Computed values

| compound | functional | remark | AF thermal conductivity at 600 K [W/m-K] |
|---|---|---|---|
| amorphous Al2O3–Ta2O5–HfO2–La2O3 (25.2 mol% Al2O3, 21.1 mol% Ta2O5, 37.4 mol% HfO2, 16.3 mol% La2O3) | r2SCAN+rVV10 | a learned potential made the glass; this method failed its lab check; its conductivities tend to be low | 0.886 |